{"formula": "Cu(O2)F3", "sg": "P2/m, #10", "xc": "r2SCAN+rVV10", "effective mass of holes in the [101] direction [m_0]": 5.8, "mh* along b [m_0]": 8.6}
{"formula": "rutile vanadium dioxide", "sg": "P42/mnm, #136", "xc": "r2SCAN+U", "hole effective mass in the ab plane [m_0]": 5.6, "hole effective mass along [001] [m_0]": 1.6}
{"formula": "AgGa5Te8", "sg": "C2", "xc": "r2SCAN+rVV10", "effective hole mass along a direction tilted 4° from the normal to the b–c plane [m_0]": 0.35, "mh* along b [m_0]": 0.72, "hole effective mass at 4° from the c axis [m_0]": 1.0}
{"formula": "BiSc2IrO8", "sg": "Cmmm, #65", "xc": "r²SCAN", "mh* (∥ a) [m_0]": 1.7, "mh* along b [m_0]": 4.1, "hole effective mass along [001] [m_0]": 35}